[r2SCAN+rVV10] BaGa2Te2S2 (Cccm), at 300 K: phonon thermal conductivity in the a direction inside one 100 nm grain = 1.9 W m-1 K-1, lattice thermal conductivity κ_L of an individual 100 nm crystallite along the b axis = 0.93 W m-1 K-1, c-axis κ_ph within one 100 nm crystallite = 0.73 W m-1 K-1
[r2SCAN+U] SrLaCoRuO6 (Pc): net magnetization = 0.0 μB per atom
[r2SCAN+rVV10] CsCeAgSe3 (P2_1/m): V_zz(Cs) = -4.55 ×10²¹ V/m², EFG asymmetry parameter η at the Cs site = 0.77, unsigned quadrupole coupling constant (QCC) of Cs = 0.377 MHz, position of the highest-frequency peak in the cesium NQR spectrum = 0.076 MHz, V_zz(Ag) = 1.13 ×10²¹ V/m², EFG asymmetry parameter η at the Ag site = 0.99
[DD-RSH-CAM] Ba4Hf3O10 (I4/mmm), point defect K_Ba, site 4e at 0 0 0.3: (+1/0) charge transition level above the VBM = 1.35 eV, (+1/0) charge transition level below the CBM = 5.08 eV, (0/−1) charge transition level above the VBM = 1.54 eV, (0/−1) charge transition level below the CBM = 4.89 eV
[r2SCAN+U] Mo2O2(PO4)(P2O7) (C2/c): magnetic moment on the molybdenum atom = 0.27 μB
[HSE06] Sr5Se4S (I4/mmm): calculated E_g^dir = 3.14 eV, calculated band gap with SOC = 2.95 eV, calculated minimum direct band gap with spin-orbit coupling = 3.00 eV
[HSE06+SOC] Ag3SiP7 (P2_1/m): undoped electrical conductivity over relaxation time at 600 K = 0.00059 ×10¹⁸ per Ω m s, undoped electrical conductivity over relaxation time at 900 K = 0.024 ×10¹⁸ per Ω m s
[PBEsol+DMFT at 600 K with a fixed double counting] Nb4AlC3 (P63/mmc): share of the density of states projected onto magnetic ions at the poorer gap edge in dynamical mean-field theory (0 if there is no gap or a wide band sets it) = 0.00 %